First-principles data

Task: estimate the DFT (r2SCAN) result for HgAg3 [Pm-3m].
Answer: unit cell volume 73.49 Å³ and number of atoms in the cell 4

Q: What does hybrid DFT (HSE06) give for ZnPt2Sc3 [P4/mmm]?
A: The unit cell volume (6 atoms) is 108.5 Å³.

Task: estimate the r2SCAN+U+rVV10 result for Co3Ge2O5Cl4 [Cm].
Answer: unit cell volume 434.0 Å³ and number of atoms in the cell 28

Task: estimate the DFT (r2SCAN) result for YbNiInGa [Pnma].
Answer: unit-cell volume (Z = 4) 301.6 Å³

Task: estimate the DFT (r2SCAN) result for TiSi2-type titanium digermanide.
Answer: unit cell volume (24 atoms) 380.0 Å³

Q: What does DFT (PBEsol) give for InGaAl2N4 [R-3m]?
A: The cell volume (hexagonal axes) is 231.2 Å³, the number of formula units Z is 3 and the volume per atom is 9.635 Å³.

Q: What does DFT (r2SCAN) give for AlAgB4S8 [C2]?
A: The unit cell volume (28 atoms) is 448.6 Å³ and the volume per atom is 16.02 Å³.

Q: What does rVV10 give for OsO2 (osmium dioxide) [P42/mnm]?
A: The unit cell volume (Z = 2) is 66.84 Å³.

Q: What does DFT (LDA) give for InGaTe2 [P3m1]?
A: The unit cell volume is 369.8 Å³ and the number of atoms in the cell is 12.

Q: What does DFT (r2SCAN) give for GaCuZr [F-43m]?
A: The volume of the conventional unit cell (12 atoms) is 211.3 Å³.

Q: What does DFT (PBEsol) give for cubic Laves phase Fe2Zr?
A: The volume of the conventional unit cell (Z = 8) is 331.1 Å³.

Q: What does TM give for FeHf2N [P63/mmc]?
A: The unit cell volume (Z = 2) is 112.1 Å³.